DFT results

Cu3Be (space group P4/mmm) / r2SCAN meta-GGA / volume of the unit cell: 41.96 Å³ / number of atoms in the cell: 4